DFT-r2SCAN predicts that ZrSiO$_4$ (space group P321) has a unit cell volume (Z = 2) of 242.7 Å³.

EAM (force field) gives FeCoPtNi (space group Pmm2) a unit cell volume (Z = 1) of 46.69 Å³.